First-principles data

formula	symmetry	case	method	remark	work function [eV]
HfZrO (111) surface	#65	-	DFT-r2SCAN	-	3.22
Pd8CuIn2	-	(100) film, about 13 Å thick (on the ordered crystal's own axes), with Ga for the outermost In	HSE03	doubtful: this k-mesh is coarse for a metal	4.68
Ti2TaSb	P4/mmm	(110) surface, 4.9 Å film	DFT-r2SCAN	-	4.30
RuTlOCl<sub>4</sub>	-	neutral Cl vacancy (V<sub>Cl</sub>) in a sheet, 28-atom supercell	DFT (LDA)	doubtful	6.51
rock-salt ScP	Fm-3m	(110) surface, ending in half a plane of ScP over ScP	DFT-r2SCAN	-	4.40
ordered Ba<sub>0.8</sub>Sr<sub>0.2</sub>Au (110) surface	#123	5.5 Å thick layer	DFT-PBEsol	-	2.23
Sr<sub>3</sub>Cu<sub>4</sub>Al<sub>2</sub> (110) surface	#12	16.0 Å thick layer	SG4	-	2.78
La<sub>3</sub>Mg<sub>4</sub>Zn<sub>4</sub> (001) surface	#71	half a plane of La termination above LaZn<sub>2</sub>	DFT-r2SCAN	-	2.97
Sc<sub>2</sub>InSe<sub>4</sub> (023) surface	#63	half a plane of Se termination above Se and Se	DFT-r2SCAN	-	5.08
AuAg3In	R3m	(11-20) surface, 7.4 Å film	DFT-PBEsol	-	4.34
Ti<sub>2</sub>WAl (110) surface	#225	6.7 Å thick layer	HSE12	-	4.68
Sr<sub>3</sub>Ni<sub>3</sub>Ga<sub>4</sub> (11-20) surface	#160	5.1 Å thick layer	r²SCAN+rVV10	-	3.08
Sc<sub>3</sub>RuC<sub>4</sub> (101) surface	#71	-	DFT-r2SCAN	-	2.82
monoclinic TaS<sub>3</sub> (10-1) surface	#11	-	r²SCAN+rVV10	-	4.87
Zr<sub>3</sub>NiPt<sub>2</sub>ZnAl<sub>2</sub> (010) surface	#38	Al termination above ZrNiZn	DFT-r2SCAN	-	4.06
Ag<sub>3</sub>Sn<sub>4</sub> (001) surface	#12	16.6 Å thick layer	DFT-PBEsol	-	4.25
Co4GaGe3	R3	(01-12) surface, ending in Ga over CoGe	DFT-r2SCAN	-	4.82
PdNiF<sub>2</sub> (11-20) surface	#166	5.7 Å thick layer	BLYP	-	3.87
Ta<sub>3</sub>SiC (130) surface	#63	-	DFT-r2SCAN	-	4.29
CoAg (11-20) surface	#156	6.7 Å thick layer	HSE12	doubtful: the cells may be in different spin or electronic states, so their differences needn't come from the stated change	3.96
L12 HfIr<sub>3</sub> (110) surface	-	HfIr termination above 2 Ir	DFT-r2SCAN	-	4.02
NiV<sub>2</sub>S<sub>4</sub> (100) surface	#12	half a plane of Ni termination above S	DFT-r2SCAN	-	4.96
YGa<sub>3</sub>Al<sub>2</sub> (11-20) surface	#164	11.3 Å thick layer	DFT-PBEsol	-	4.21
Mg<sub>3</sub>W<sub>2</sub>Al<sub>18</sub> (110) surface	#227	Mg<sub>2</sub>WAl<sub>4</sub> termination above 3 Al	DFT-r2SCAN	-	4.20